| Crystal | Symmetry | System | expt. | Functional | Result |
|---|---|---|---|---|---|
| PdSiSe | Pca21 | - | - | r2SCAN | mean Bader basin volume (Pd) 18.7 Å³; mean Bader basin volume (Si) 12.7 Å³; mean Bader basin volume (Se) 22.2 Å³ |
| La2Se3 | C2/m | at the lattice parameters of Y2Se3 | unstrained La2Se3 (I-43d): band gap = 2.3 eV | MGGAC | computed smallest direct gap 1.969 eV |
| In2Co | Fm-3m | - | - | the RPA on formation and cohesion (on r2SCAN's orbitals) | cohesive energy by the RPA 2.97 eV per atom |
| Al3SrGe3 | R-3 | - | - | r2SCAN | resistivity times mean free path along worst axis 67.6 ×10⁻¹⁶ Ω m² |